According to HSE06 + SOC, hole carriers in AgIn₅Te₈ in P4̄2m has a Seebeck coefficient at 900 K and a carrier concentration of 1e+18 cm⁻³ of 590 uV/K, a Seebeck coefficient at 900 K and a carrier concentration of 1e+19 cm⁻³ of 475 uV/K, a Seebeck coefficient at 900 K and a carrier concentration of 1e+20 cm⁻³ of 291 uV/K and a Seebeck coefficient at 900 K and a carrier concentration of 1e+21 cm⁻³ of 124 uV/K. At the r2SCAN level, Pd2Au3Sn8 in P2/m shows a DOS at EF of 0.37 per eV per atom.